First-principles data

Task: estimate the r²SCAN result for La3PdIn12 in P4/mmm.
Answer: ε2^inter(0.5 eV) 126, ε2^inter(0.75 eV) 66, ε2^inter(1 eV) 47, ε2^inter(1.25 eV) 47, ε2^inter(1.5 eV) 39 and ε2^inter(2 eV) 21

Task: estimate the r²SCAN+rVV10 result for Bi1 Cu2 Se3 in C2/m, No. 12.
Answer: ε2^inter(0.5 eV) 19, ε2^inter(0.75 eV) 10, ε2^inter(1 eV) 5.7, ε2^inter(1.25 eV) 2.3, ε2^inter(1.5 eV) 2.0 and ε2^inter(2 eV) 8.4

Q: What does r²SCAN give for Co1 La4 Sb1 Sn1 in Cmcm, No. 63?
A: The ε2^inter(3 eV) is 12 and the ε2^inter(5 eV) is 9.2.

Q: What does r²SCAN give for Pd1 Si3 Y2 in Fmmm, No. 69?
A: The ε2^inter(0.5 eV) is 23, the ε2^inter(0.75 eV) is 21, the ε2^inter(1 eV) is 16, the ε2^inter(1.25 eV) is 13, the ε2^inter(1.5 eV) is 15 and the ε2^inter(2 eV) is 19.

Q: What does r²SCAN give for Co1 La1 Ta1 in P4/nmm, No. 129?
A: The ε2^inter(3 eV) is 20 and the ε2^inter(5 eV) is 9.8.

Q: What does r²SCAN give for HoPt2 in Fd-3m?
A: The ε2^inter(0.5 eV) is 43, the ε2^inter(0.75 eV) is 69, the ε2^inter(1 eV) is 33, the ε2^inter(1.25 eV) is 26, the ε2^inter(1.5 eV) is 17 and the ε2^inter(2 eV) is 25.

Task: estimate the r²SCAN result for Pd6 Zn5 in Immm, No. 71.
Answer: ε2^inter(0.5 eV) 62, ε2^inter(0.75 eV) 44, ε2^inter(1 eV) 31, ε2^inter(1.25 eV) 24, ε2^inter(1.5 eV) 19 and ε2^inter(2 eV) 15

Task: estimate the r²SCAN result for Au1 Ni2 Pt1 Sc4 in R-3m, No. 166.
Answer: ε2^inter(3 eV) 7.6 and ε2^inter(5 eV) 11

Task: estimate the r²SCAN result for Co1 Mn1 Rh1 Zn1 in F-43m, No. 216.
Answer: ε2^inter(0.5 eV) 58, ε2^inter(0.75 eV) 33, ε2^inter(1 eV) 37, ε2^inter(1.25 eV) 29, ε2^inter(1.5 eV) 30 and ε2^inter(2 eV) 27

Task: estimate the r²SCAN+U result for Cu3 Mg1 Ni4 O12 in Im-3, No. 204.
Answer: ε2^inter(3 eV) 7.8 and ε2^inter(5 eV) 3.8

Q: What does r²SCAN+rVV10 give for Cu2 Si1 Te4 in P-42m, No. 111?
A: The ε2^inter(0.5 eV) is 40, the ε2^inter(0.75 eV) is 17, the ε2^inter(1 eV) is 7.5, the ε2^inter(1.25 eV) is 2.4, the ε2^inter(1.5 eV) is 2.1 and the ε2^inter(2 eV) is 3.2.

Task: estimate the r²SCAN result for Cu1 Dy1 In1 in P-62m, No. 189.
Answer: ε2^inter(3 eV) 13 and ε2^inter(5 eV) 6.4

Task: estimate the r²SCAN result for Ag2 Ir1 Mg8 in C2/m, No. 12.
Answer: ε2^inter(0.5 eV) 98, ε2^inter(0.75 eV) 65, ε2^inter(1 eV) 40, ε2^inter(1.25 eV) 26, ε2^inter(1.5 eV) 18 and ε2^inter(2 eV) 16

Task: estimate the r²SCAN result for Pd8 Ti2 Y1 in C2/m, No. 12.
Answer: ε2^inter(0.5 eV) 65, ε2^inter(0.75 eV) 43, ε2^inter(1 eV) 34, ε2^inter(1.25 eV) 27, ε2^inter(1.5 eV) 24 and ε2^inter(2 eV) 24

Q: What does r²SCAN give for SrPd12B6 in R-3m?
A: The ε2^inter(0.5 eV) is 86, the ε2^inter(0.75 eV) is 36, the ε2^inter(1 eV) is 39, the ε2^inter(1.25 eV) is 30, the ε2^inter(1.5 eV) is 23 and the ε2^inter(2 eV) is 16.

Task: estimate the r²SCAN result for Al1 Cu1 Mg3 Y3 Zn1 in P-6, No. 174.
Answer: ε2^inter(3 eV) 7.2 and ε2^inter(5 eV) 6.7

Q: What does r²SCAN give for Ag1 Bi2 Pd6 in C2/m, No. 12?
A: The ε2^inter(0.5 eV) is 96, the ε2^inter(0.75 eV) is 55, the ε2^inter(1 eV) is 36, the ε2^inter(1.25 eV) is 27, the ε2^inter(1.5 eV) is 22 and the ε2^inter(2 eV) is 18.

Task: estimate the r²SCAN result for As2 Nb1 Rh1 in Pnma, No. 62.
Answer: ε2^inter(3 eV) 18 and ε2^inter(5 eV) 13

Task: estimate the r²SCAN result for La1 Pt1 Si1 Zn2 in Imm2, No. 44.
Answer: ε2^inter(3 eV) 10 and ε2^inter(5 eV) 9.8

Q: What does r²SCAN+rVV10 give for Bi2 Ca3 Pt1 Sn3 in P-62m, No. 189?
A: The ε2^inter(3 eV) is 11 and the ε2^inter(5 eV) is 8.3.

Q: What does r²SCAN+rVV10 give for Ni2PtTe6 in C2/m?
A: The ε2^inter(3 eV) is 9.0 and the ε2^inter(5 eV) is 6.0.

Q: What does r²SCAN give for Ba2 Pd3 Sn1 in R-3m, No. 166?
A: The ε2^inter(0.5 eV) is 31, the ε2^inter(0.75 eV) is 35, the ε2^inter(1 eV) is 27, the ε2^inter(1.25 eV) is 25, the ε2^inter(1.5 eV) is 16 and the ε2^inter(2 eV) is 10.

Q: What does r²SCAN give for P1 Ru1 Ti1 in Pnma, No. 62?
A: The ε2^inter(0.5 eV) is 33, the ε2^inter(0.75 eV) is 15, the ε2^inter(1 eV) is 27, the ε2^inter(1.25 eV) is 35, the ε2^inter(1.5 eV) is 33 and the ε2^inter(2 eV) is 27.

Q: What does r²SCAN+rVV10 give for La2 Rh1 Se1 in Cmcm, No. 63?
A: The ε2^inter(3 eV) is 11 and the ε2^inter(5 eV) is 9.8.